First-principles data

With r²SCAN, we obtain for double perovskite Ca₂ScOsO₆ an rms vibrational amplitude of Os in the a direction at 298 K of 0.050 Å, a square root of the b-axis mean-square displacement of Os at 298 K of 0.049 Å, an rms displacement of Os along c at 298 K of 0.050 Å, an rms vibrational amplitude of O in the a direction at 298 K of 0.078 Å, a square root of the b-axis mean-square displacement of O at 298 K of 0.079 Å and an rms displacement of O along c at 298 K of 0.080 Å. Calculations on ordered Mg₀.₅Zn₀.₅Te (space group #33) with r²SCAN+rVV10 yield an rms vibrational amplitude of Mg in the a direction at 298 K of 0.136 Å, a square root of the b-axis mean-square displacement of Mg at 298 K of 0.133 Å, an rms displacement of Mg along c at 298 K of 0.136 Å, an rms vibrational amplitude of Zn in the a direction at 298 K of 0.131 Å, a square root of the b-axis mean-square displacement of Zn at 298 K of 0.133 Å and an rms displacement of Zn along c at 298 K of 0.133 Å. With r²SCAN, we obtain for RbBiF₆ (space group #148) an rms displacement of Rb along c at 298 K of 0.169 Å, a Rb RMS displacement ⊥ c at 298 K of 0.160 Å, an rms displacement of Bi along c at 298 K of 0.146 Å, a Bi RMS displacement ⊥ c at 298 K of 0.127 Å, an rms displacement of F along c at 298 K of 0.202 Å and a F RMS displacement ⊥ c at 298 K of 0.173 Å. Calculations on Ca₂CuO₃ (space group #71) with r²SCAN yield an rms vibrational amplitude of Ca in the a direction at 298 K of 0.075 Å, a square root of the b-axis mean-square displacement of Ca at 298 K of 0.080 Å, an rms displacement of Ca along c at 298 K of 0.068 Å, an rms vibrational amplitude of Cu in the a direction at 298 K of 0.083 Å, a square root of the b-axis mean-square displacement of Cu at 298 K of 0.055 Å and an rms displacement of Cu along c at 298 K of 0.061 Å. With r²SCAN+U, we obtain for Rb₅LiNiSi₂O₈ (space group #15) an rms vibrational amplitude of Ni in the a direction at 298 K of 0.102 Å, a square root of the b-axis mean-square displacement of Ni at 298 K of 0.109 Å, an rms displacement of Ni along c at 298 K of 0.098 Å, an rms vibrational amplitude of Si in the a direction at 298 K of 0.102 Å, a square root of the b-axis mean-square displacement of Si at 298 K of 0.108 Å and an rms displacement of Si along c at 298 K of 0.097 Å. Calculations on Ag₂GeSeS₂ (space group #36) with r²SCAN yield an rms vibrational amplitude of Ag in the a direction at 298 K of 0.217 Å, a square root of the b-axis mean-square displacement of Ag at 298 K of 0.225 Å, an rms displacement of Ag along c at 298 K of 0.219 Å, an rms vibrational amplitude of Ge in the a direction at 298 K of 0.118 Å, a square root of the b-axis mean-square displacement of Ge at 298 K of 0.114 Å and an rms displacement of Ge along c at 298 K of 0.114 Å. With r²SCAN+rVV10, we obtain for BaSrMgSb₂ (space group #36) an rms vibrational amplitude of Ba in the a direction at 298 K of 0.111 Å, a square root of the b-axis mean-square displacement of Ba at 298 K of 0.108 Å, an rms displacement of Ba along c at 298 K of 0.163 Å, an rms vibrational amplitude of Sr in the a direction at 298 K of 0.102 Å, a square root of the b-axis mean-square displacement of Sr at 298 K of 0.128 Å and an rms displacement of Sr along c at 298 K of 0.100 Å. Calculations on Bi₂NiAlO₆ (space group #146) with r²SCAN+U yield an rms displacement of O along c at 298 K of 0.083 Å and an O RMS displacement ⊥ c at 298 K of 0.079 Å. With r²SCAN+rVV10, we obtain for CsMnP (space group #129) an rms displacement of Cs along c at 298 K of 0.116 Å, a Cs RMS displacement ⊥ c at 298 K of 0.127 Å, an rms displacement of Mn along c at 298 K of 0.108 Å, a Mn RMS displacement ⊥ c at 298 K of 0.090 Å, an rms displacement of P along c at 298 K of 0.111 Å and a P RMS displacement ⊥ c at 298 K of 0.091 Å. With r²SCAN+U, we obtain for ScGa2MoO6 (space group C2/c) an rms vibrational amplitude of Mo in the a direction at 298 K of 0.062 Å, a square root of the b-axis mean-square displacement of Mo at 298 K of 0.058 Å, an rms displacement of Mo along c at 298 K of 0.055 Å, an rms vibrational amplitude of O in the a direction at 298 K of 0.081 Å, a square root of the b-axis mean-square displacement of O at 298 K of 0.077 Å and an rms displacement of O along c at 298 K of 0.072 Å. With r²SCAN, we obtain for orthorhombic CoSe2 (space group Pnnm) an rms vibrational amplitude of Co in the a direction at 298 K of 0.071 Å, a square root of the b-axis mean-square displacement of Co at 298 K of 0.070 Å, an rms displacement of Co along c at 298 K of 0.073 Å, an rms vibrational amplitude of Se in the a direction at 298 K of 0.072 Å, a square root of the b-axis mean-square displacement of Se at 298 K of 0.069 Å and an rms displacement of Se along c at 298 K of 0.075 Å. With r²SCAN, we obtain for HoCoGe (space group #62) an rms vibrational amplitude of Ge in the a direction at 298 K of 0.072 Å, a square root of the b-axis mean-square displacement of Ge at 298 K of 0.067 Å and an rms displacement of Ge along c at 298 K of 0.078 Å. With r²SCAN+rVV10, we obtain for SnTe (space group R3m) an rms displacement of Sn along c at 298 K of 0.127 Å, a Sn RMS displacement ⊥ c at 298 K of 0.131 Å, an rms displacement of Te along c at 298 K of 0.109 Å and a Te RMS displacement ⊥ c at 298 K of 0.108 Å. Calculations on Na5GdMo4O16 (space group I41/a) with r²SCAN yield an rms displacement of Na along c at 298 K of 0.117 Å, a Na RMS displacement ⊥ c at 298 K of 0.130 Å, an rms displacement of Gd along c at 298 K of 0.082 Å, a Gd RMS displacement ⊥ c at 298 K of 0.079 Å, an rms displacement of Mo along c at 298 K of 0.091 Å and a Mo RMS displacement ⊥ c at 298 K of 0.086 Å. Calculations on FeAsP (space group #31) with r²SCAN yield an rms vibrational amplitude of Fe in the a direction at 298 K of 0.050 Å, a square root of the b-axis mean-square displacement of Fe at 298 K of 0.051 Å, an rms displacement of Fe along c at 298 K of 0.051 Å, an rms vibrational amplitude of As in the a direction at 298 K of 0.060 Å, a square root of the b-axis mean-square displacement of As at 298 K of 0.056 Å and an rms displacement of As along c at 298 K of 0.054 Å. With r²SCAN+U, we obtain for Ruddlesden-Popper Sr3Fe2O6 (space group I4/mmm) an rms displacement of Sr along c at 298 K of 0.072 Å, a Sr RMS displacement ⊥ c at 298 K of 0.081 Å, an rms displacement of Fe along c at 298 K of 0.067 Å, a Fe RMS displacement ⊥ c at 298 K of 0.064 Å, an rms displacement of O along c at 298 K of 0.093 Å and an O RMS displacement ⊥ c at 298 K of 0.090 Å. With r²SCAN, we obtain for LaTaON₂ (space group #26) an rms vibrational amplitude of O in the a direction at 298 K of 0.080 Å, a square root of the b-axis mean-square displacement of O at 298 K of 0.069 Å, an rms displacement of O along c at 298 K of 0.081 Å, an rms vibrational amplitude of N in the a direction at 298 K of 0.083 Å, a square root of the b-axis mean-square displacement of N at 298 K of 0.088 Å and an rms displacement of N along c at 298 K of 0.084 Å. Calculations on YZnSbO (space group #129) with r²SCAN yield an rms displacement of Y along c at 298 K of 0.093 Å, an Y RMS displacement ⊥ c at 298 K of 0.083 Å, an rms displacement of Zn along c at 298 K of 0.144 Å, a Zn RMS displacement ⊥ c at 298 K of 0.123 Å, an rms displacement of Sb along c at 298 K of 0.107 Å and a Sb RMS displacement ⊥ c at 298 K of 0.120 Å. Calculations on CsK₂Sc(PO₄)₂ (space group #164) with r²SCAN yield an rms displacement of P along c at 298 K of 0.079 Å, a P RMS displacement ⊥ c at 298 K of 0.068 Å, an rms displacement of O along c at 298 K of 0.128 Å and an O RMS displacement ⊥ c at 298 K of 0.114 Å. Calculations on SrPdPt₂O₆ (space group #65) with r²SCAN yield an rms vibrational amplitude of Pt in the a direction at 298 K of 0.048 Å, a square root of the b-axis mean-square displacement of Pt at 298 K of 0.055 Å, an rms displacement of Pt along c at 298 K of 0.053 Å, an rms vibrational amplitude of O in the a direction at 298 K of 0.067 Å, a square root of the b-axis mean-square displacement of O at 298 K of 0.069 Å and an rms displacement of O along c at 298 K of 0.077 Å. Calculations on Mg₂SnF₆ (space group #162) with r²SCAN yield an rms displacement of Mg along c at 298 K of 0.118 Å, a Mg RMS displacement ⊥ c at 298 K of 0.094 Å, an rms displacement of Sn along c at 298 K of 0.105 Å, a Sn RMS displacement ⊥ c at 298 K of 0.110 Å, an rms displacement of F along c at 298 K of 0.142 Å and a F RMS displacement ⊥ c at 298 K of 0.131 Å. With r²SCAN, we obtain for Sr₃EuRhO₆ (space group #167) an rms displacement of Sr along c at 298 K of 0.075 Å, a Sr RMS displacement ⊥ c at 298 K of 0.076 Å, an rms displacement of Eu along c at 298 K of 0.057 Å, a Eu RMS displacement ⊥ c at 298 K of 0.069 Å, an rms displacement of Rh along c at 298 K of 0.052 Å and a Rh RMS displacement ⊥ c at 298 K of 0.058 Å. Calculations on SrTeO₃·H₂O (space group #14) with r²SCAN+rVV10 yield an rms vibrational amplitude of Sr in the a direction at 298 K of 0.118 Å, a square root of the b-axis mean-square displacement of Sr at 298 K of 0.094 Å, an rms displacement of Sr along c at 298 K of 0.100 Å, an rms vibrational amplitude of H in the a direction at 298 K of 0.157 Å, a square root of the b-axis mean-square displacement of H at 298 K of 0.192 Å and an rms displacement of H along c at 298 K of 0.160 Å. With r²SCAN+rVV10, we obtain for Y2Se2S (space group Immm) an rms vibrational amplitude of Y in the a direction at 298 K of 0.084 Å, a square root of the b-axis mean-square displacement of Y at 298 K of 0.092 Å, an rms displacement of Y along c at 298 K of 0.096 Å, an rms vibrational amplitude of Se in the a direction at 298 K of 0.094 Å, a square root of the b-axis mean-square displacement of Se at 298 K of 0.082 Å and an rms displacement of Se along c at 298 K of 0.100 Å. With r²SCAN, we obtain for CsNH₂SO₃ (space group #14) an rms vibrational amplitude of H in the a direction at 298 K of 0.205 Å, a square root of the b-axis mean-square displacement of H at 298 K of 0.217 Å, an rms displacement of H along c at 298 K of 0.183 Å, an rms vibrational amplitude of S in the a direction at 298 K of 0.131 Å, a square root of the b-axis mean-square displacement of S at 298 K of 0.137 Å and an rms displacement of S along c at 298 K of 0.141 Å.